{"formula": "Ag₂TlAsS₄(010) slab", "sg": "I222, No. 23", "case": "10.2 Å film", "xc": "SCAN+rVV10", "remark": "doubtful: it includes the strain energy of another functional's geometry", "γ_surf [J m⁻²]": 0.3}
{"formula": "Cu2Mn3Se4", "sg": "P-43m", "xc": "r2SCAN", "max. atomic moment [Bohr magnetons]": 4.21, "magnetic polarization J [T]": 0.00, "energy gain of the FM state over the most stable alternative spin configuration [meV per magnetic atom]": -125}
{"formula": "aleksite (PbBi₂Te₂S₂)", "xc": "r2SCAN+rVV10", "energy above the convex hull [meV per atom]": 0.0, "crystal binding energy relative to isolated atoms [eV/atom]": 3.20, "calculated density [g/cm³]": 7.40, "heat of formation with spin-orbit effects included [eV/atom]": -0.336, "experiment": "PbBi2Te2S2 (aleksite, trigonal): density = 7.8 g/cm³ (calculated from X-ray cell)"}
{"formula": "Zr3NbO8", "sg": "P-43m", "xc": "r2SCAN", "lowest optical phonon frequency at Γ (imaginary shown as negative) [cm-1]": -137.7}
{"formula": "NbMnGe(10-10) slab", "sg": "P-62m, No. 189", "case": "terminated by a half layer of Mn, with NbMnGe beneath", "xc": "r2SCAN", "workfunction [eV]": 4.1}
{"formula": "Ga₂TeSe₂", "sg": "I4₁md, No. 109", "case": "hydrogen in an interstitial position", "xc": "HSE06", "(1+/1-) charge transition level above the VBM [eV]": 1.59, "(1+/1-) charge transition level below the CBM [eV]": 0.93}
{"formula": "Rb8Br5Cl3", "sg": "R-3m", "xc": "r2SCAN+rVV10", "Bader volume averaged over Rb sites [Å^3]": 29.4, "Bader volume averaged over Br sites [Å^3]": 48.1, "Bader volume averaged over Cl sites [Å^3]": 41.2}
{"formula": "RbMg₄P₂Sb", "sg": "P4/mmm, No. 123", "xc": "r2SCAN+D3(BJ)", "heat of formation [eV/atom]": -0.7}
{"formula": "LaAuOTe", "sg": "P4/nmm", "xc": "r2SCAN", "hole eff. mass (ab plane) [m₀]": 0.35, "m_h* (∥ c) [m₀]": 1.3}
{"formula": "ordered MgAs₀.₅P₃.₅", "sg": "P1, No. 1", "case": "+2% biaxial strain in the (001) plane", "xc": "HSE06", "d_max from As to its first coordination shell [angstrom]": 2.307, "perpendicular strain ε_⊥ along the (001) normal [%]": -1.079}
{"formula": "Hf₂InN", "sg": "P6₃/mmc, No. 194", "xc": "PET-OMat-S (machine-learned potential)", "volume [Å³/atom]": 17}
{"formula": "pyrite-type ZnSe₂", "xc": "G0W0@HSE06", "min. E_g^dir (G0W0, HSE06 start) [eV]": 2.25, "smallest vertical gap relative to the band gap E_g, both from HSE06-based G₀W₀ [eV]": 0.32}